Computed values

| formula | symmetry | theory | result |
|---|---|---|---|
| MoWTaS6 | Cm | r2SCAN+D3(BJ) | unit cell volume (Z = 2) 328.3 Å³; volume per atom 18.24 Å³ |
| GeSiO3 | Amm2 | MACE-MPA-0 (machine-learned potential) | conventional cell volume (10 atoms) 126.4 Å³ |